Calculated properties

At the hybrid DFT (HSE06) level, Cd$_2$SrK$_2$Te$_4$ (C2/m, monoclinic) (-0.8% biaxial strain in the (010) plane) shows a longest distance from Te to its first shell of neighbours of 2.974 Å and a strain normal to the (010) plane of 0.336 %. According to hybrid DFT (HSE06), MgZn3S2Te2 (C2) (-0.8% uniaxial strain along [100]) has a longest distance from Te to its first shell of neighbours of 2.762 Å and a mean transverse strain of 0.267 %.